{"formula": "Sn2GeTe3", "sg": "Pnma, #62", "xc": "AMSET without the carriers' screening of phonons (r2SCAN's bands fitted to HSE06's, with spin-orbit coupling)", "AMSET electron drift mobility at T = 600 K [cm² V⁻¹ s⁻¹]": 91, "Seebeck coefficient calculated with AMSET at 600 K and an electron concentration of 10¹⁹ cm⁻³ [μV K⁻¹]": -309, "second-best-axis μn at 600 K computed with AMSET [cm² V⁻¹ s⁻¹]": 19, "Fröhlich scattering rate for electrons in the pristine material at 600 K [per ps]": 61.1, "Fröhlich scattering fraction for electrons in the impurity-free crystal at 600 K [%]": 81, "electrical conductivity at an electron concentration of 10¹⁹ cm⁻³ and 600 K (AMSET) [S/cm]": 131}